DFT results

At the r2SCAN level, Cr3Mn3B8 (space group Pmm2, orthorhombic) shows a unit-cell volume (Z = 1) of 112.8 Å³.
At the r2SCAN+U level, VOF (space group Pnma, orthorhombic) shows a unit-cell volume (Z = 4) of 118.9 Å³.
At the B3PW91 level, CsK2InCl6 (space group R3, rhombohedral) shows a unit-cell volume (hexagonal axes) of 1081 Å³, a number of atoms in the cell of 30 and a volume per atom of 36.03 Å³.
At the AM05 level, TiTa5Al2 (space group P-4m2, tetragonal) shows a unit-cell volume of 135.1 Å³ and a number of atoms in the cell of 8.